DFT results

α-iron tetraphosphide by GW (G₀W₀@r2SCAN) => Z(CBM) 0.74